First-principles data

Crystal, Symmetry, Theory, Result
tetragonal CaZnO2, P4/mmm, LDA, cell volume (4 atoms) 45.11 Å³
monoclinic SnPbMg2SeTe3, Pm, PBEsol, cell volume 259.2 Å³; number of formula units Z 1
orthorhombic RuGa2, Fddd, MACE-MPA-0 (machine-learned potential), cell volume (24 atoms) 346.1 Å³
4H-SiC, P63mc, PBEsol, cell volume 82.68 Å³; number of atoms in the cell 8
orthorhombic SrHgF4, Cmcm, HSE06, cell volume 449.3 Å³; number of atoms in the cell 24
monoclinic K4Pb2BiSb3, Cm, PBEsol, cell volume (20 atoms) 821.7 Å³; volume per atom 41.09 Å³
W3Co2Ni, P-3m1, PBE, cell volume (Z = 1) 80.00 Å³
Pd5Ru, Cmmm, GAM, cell volume 186.7 Å³; number of formula units Z 2; volume per atom 15.56 Å³